Calculated properties

## As2 B1 K2 Rb1 (C2/c)
r2SCAN+rVV10 results
electric field gradient V$_{zz}$ at Rb: -3.08 ×10²¹ V/m²
asymmetry parameter η of the Rb EFG tensor: 0.64
magnitude of the Rb quadrupole coupling constant: 9.94 MHz
highest ν$_{NQR}$(Rb): 5.30 MHz
electric field gradient V$_{zz}$ at K: 1.38 ×10²¹ V/m²
asymmetry parameter η of the K EFG tensor: 0.53

## Ga1 Rh1 Ti2 (P4/mmm)
r²SCAN results
electric field gradient V$_{zz}$ at Ga: -3.55 ×10²¹ V/m²
asymmetry parameter η of the Ga EFG tensor: 0.00
magnitude of the Ga quadrupole coupling constant: 14.7 MHz
highest ν$_{NQR}$(Ga): 7.35 MHz

## Cr1 Cu6 Pd12 (R$\bar{3}$)
r²SCAN results
electric field gradient V$_{zz}$ at Cr: -0.53 ×10²¹ V/m²
asymmetry parameter η of the Cr EFG tensor: 0.00
magnitude of the Cr quadrupole coupling constant: 1.92 MHz
highest ν$_{NQR}$(Cr): 0.962 MHz
electric field gradient V$_{zz}$ at Cu: 0.65 ×10²¹ V/m²
asymmetry parameter η of the Cu EFG tensor: 0.72

## Al3 Au1 Hf3 Ni1 Pd1 (P$\bar{6}$)
r²SCAN results
electric field gradient V$_{zz}$ at Hf: -8.71 ×10²¹ V/m²
magnitude of the Hf quadrupole coupling constant: 710 MHz
highest ν$_{NQR}$(Hf): 147 MHz
electric field gradient V$_{zz}$ at Ni: 0.34 ×10²¹ V/m²
asymmetry parameter η of the Ni EFG tensor: 0.00

## Sr2NiRuO6 (P4/mnc)
r2SCAN+U results
electric field gradient V$_{zz}$ at Sr: 4.37 ×10²¹ V/m²
asymmetry parameter η of the Sr EFG tensor: 0.17
magnitude of the Sr quadrupole coupling constant: 32.2 MHz
highest ν$_{NQR}$(Sr): 5.36 MHz
electric field gradient V$_{zz}$ at Ni: 0.83 ×10²¹ V/m²
asymmetry parameter η of the Ni EFG tensor: 0.00

## Ni1 Pd2 Ti3 (Cmmm)
r²SCAN results
electric field gradient V$_{zz}$ at Ni: -1.04 ×10²¹ V/m²
asymmetry parameter η of the Ni EFG tensor: 0.06
magnitude of the Ni quadrupole coupling constant: 4.06 MHz
highest ν$_{NQR}$(Ni): 2.03 MHz

## H1 O3 Sb1 (Fdd2)
r²SCAN results
electric field gradient V$_{zz}$ at Sb: 21.8 ×10²¹ V/m²
asymmetry parameter η of the Sb EFG tensor: 0.17
magnitude of the Sb quadrupole coupling constant: 286 MHz
highest ν$_{NQR}$(Sb): 85.3 MHz
electric field gradient V$_{zz}$ at H: 4.03 ×10²¹ V/m²
asymmetry parameter η of the H EFG tensor: 0.10

## As2 Fe1 Mn2 (Ibam)
r²SCAN results
electric field gradient V$_{zz}$ at As: 1.21 ×10²¹ V/m²
asymmetry parameter η of the As EFG tensor: 0.57
magnitude of the As quadrupole coupling constant: 9.09 MHz
highest ν$_{NQR}$(As): 4.79 MHz

## Cl6 Cs1 Hg2 Tl1 (C2/c)
r2SCAN+rVV10 results
electric field gradient V$_{zz}$ at Cs: -4.37 ×10²¹ V/m²
asymmetry parameter η of the Cs EFG tensor: 0.07
magnitude of the Cs quadrupole coupling constant: 0.362 MHz
highest ν$_{NQR}$(Cs): 0.078 MHz
electric field gradient V$_{zz}$ at Tl: -9.80 ×10²¹ V/m²
asymmetry parameter η of the Tl EFG tensor: 0.25

## Ag1 Hf1 Zn1 (P4/nmm)
r²SCAN results
electric field gradient V$_{zz}$ at Hf: 0.75 ×10²¹ V/m²
asymmetry parameter η of the Hf EFG tensor: 0.00
magnitude of the Hf quadrupole coupling constant: 61.2 MHz
highest ν$_{NQR}$(Hf): 13.1 MHz
electric field gradient V$_{zz}$ at Ag: -1.23 ×10²¹ V/m²
asymmetry parameter η of the Ag EFG tensor: 0.00

## Br2 I2 Rb6 Te1 (C2/m)
r2SCAN+rVV10 results
electric field gradient V$_{zz}$ at Br: 1.42 ×10²¹ V/m²
asymmetry parameter η of the Br EFG tensor: 0.46
magnitude of the Br quadrupole coupling constant: 10.6 MHz
highest ν$_{NQR}$(Br): 5.49 MHz

## KCrP2SeS6 (C2)
r2SCAN+rVV10 results
electric field gradient V$_{zz}$ at K: 1.24 ×10²¹ V/m²
asymmetry parameter η of the K EFG tensor: 0.79
magnitude of the K quadrupole coupling constant: 1.81 MHz
highest ν$_{NQR}$(K): 0.994 MHz
electric field gradient V$_{zz}$ at Cr: -0.88 ×10²¹ V/m²
asymmetry parameter η of the Cr EFG tensor: 0.02

## Ca1 Cu4 P3 (P4/mmm)
r²SCAN results
electric field gradient V$_{zz}$ at Ca: -0.21 ×10²¹ V/m²
asymmetry parameter η of the Ca EFG tensor: 0.00
magnitude of the Ca quadrupole coupling constant: 0.211 MHz
highest ν$_{NQR}$(Ca): 0.045 MHz
electric field gradient V$_{zz}$ at Cu: 1.06 ×10²¹ V/m²
asymmetry parameter η of the Cu EFG tensor: 0.98

## Al2 Co2 Ir2 Mn1 Zr1 (P$\bar{4}$m2)
r²SCAN results
electric field gradient V$_{zz}$ at Co: -1.29 ×10²¹ V/m²
magnitude of the Co quadrupole coupling constant: 13.1 MHz
highest ν$_{NQR}$(Co): 2.80 MHz

## Ba1 Cu1 Ge1 Sr1 (R3m)
r2SCAN+rVV10 results
electric field gradient V$_{zz}$ at Ba: -9.33 ×10²¹ V/m²
asymmetry parameter η of the Ba EFG tensor: 0.00
magnitude of the Ba quadrupole coupling constant: 53.2 MHz
highest ν$_{NQR}$(Ba): 26.6 MHz
electric field gradient V$_{zz}$ at Sr: -1.49 ×10²¹ V/m²
asymmetry parameter η of the Sr EFG tensor: 0.00

## Mn2 Pd5 Pt2 (P$\bar{1}$)
r²SCAN results
electric field gradient V$_{zz}$ at Mn: -0.46 ×10²¹ V/m²
asymmetry parameter η of the Mn EFG tensor: 1
magnitude of the Mn quadrupole coupling constant: 3.69 MHz
highest ν$_{NQR}$(Mn): 0.976 MHz

## Ga1 La4 Ru1 (C2/c)
r²SCAN results
electric field gradient V$_{zz}$ at Ru: 14.9 ×10²¹ V/m²
asymmetry parameter η of the Ru EFG tensor: 0.13
magnitude of the Ru quadrupole coupling constant: 166 MHz
highest ν$_{NQR}$(Ru): 49.6 MHz
electric field gradient V$_{zz}$ at Ga: 4.91 ×10²¹ V/m²
asymmetry parameter η of the Ga EFG tensor: 0.46

## Al2 Mg1 Ni3 (P4/mmm)
r²SCAN results
electric field gradient V$_{zz}$ at Mg: -0.52 ×10²¹ V/m²
asymmetry parameter η of the Mg EFG tensor: 0.00
magnitude of the Mg quadrupole coupling constant: 2.49 MHz
highest ν$_{NQR}$(Mg): 0.748 MHz
electric field gradient V$_{zz}$ at Al: 0.04 ×10²¹ V/m²

## Ba2 Ir4 O18 Ti3 (P2$_{1}$/c)
r²SCAN results
electric field gradient V$_{zz}$ at Ba: 5.83 ×10²¹ V/m²
asymmetry parameter η of the Ba EFG tensor: 0.24
magnitude of the Ba quadrupole coupling constant: 33.3 MHz
highest ν$_{NQR}$(Ba): 16.8 MHz

## Cl6 Cs4 Ra1 (R$\bar{3}$c)
r2SCAN+rVV10 results
electric field gradient V$_{zz}$ at Ra: -1.22 ×10²¹ V/m²
asymmetry parameter η of the Ra EFG tensor: 0.00
electric field gradient V$_{zz}$ at Cl: 0.71 ×10²¹ V/m²
asymmetry parameter η of the Cl EFG tensor: 0.89
magnitude of the Cl quadrupole coupling constant: 1.41 MHz
highest ν$_{NQR}$(Cl): 0.790 MHz

## Ca$_{2}$Al(OH)$_{6}$I·2H$_{2}$O (P1)
r2SCAN+rVV10 results
electric field gradient V$_{zz}$ at Al: 0.184 ×10²¹ V/m²
asymmetry parameter η of the Al EFG tensor: 0.20
magnitude of the Al quadrupole coupling constant: 0.651 MHz
highest ν$_{NQR}$(Al): 0.194 MHz
electric field gradient V$_{zz}$ at I: 6.32 ×10²¹ V/m²
asymmetry parameter η of the I EFG tensor: 0.31

## Ag2 Cs1 P1 S4 (I222)
r2SCAN+rVV10 results
electric field gradient V$_{zz}$ at P: -0.44 ×10²¹ V/m²
asymmetry parameter η of the P EFG tensor: 0.32
electric field gradient V$_{zz}$ at S: 18.2 ×10²¹ V/m²
asymmetry parameter η of the S EFG tensor: 0.58
magnitude of the S quadrupole coupling constant: 30.6 MHz
highest ν$_{NQR}$(S): 16.2 MHz

## Am3 Mn2 O14 Sb3 (R$\bar{3}$m)
r2SCAN+U results
electric field gradient V$_{zz}$ at Sb: -14.1 ×10²¹ V/m²
asymmetry parameter η of the Sb EFG tensor: 0.13
magnitude of the Sb quadrupole coupling constant: 186 MHz
highest ν$_{NQR}$(Sb): 55.5 MHz

## Br1 Cu1 Se3 (Pmna)
r²SCAN results
electric field gradient V$_{zz}$ at Cu: -1.97 ×10²¹ V/m²
asymmetry parameter η of the Cu EFG tensor: 0.01
magnitude of the Cu quadrupole coupling constant: 10.5 MHz
highest ν$_{NQR}$(Cu): 5.24 MHz
electric field gradient V$_{zz}$ at Br: 20.0 ×10²¹ V/m²
asymmetry parameter η of the Br EFG tensor: 0.07